DFT results

RPBE run on scheelite-type calcium molybdenum oxide finished: conventional cell volume = 340.8 Å³, number of formula units Z = 4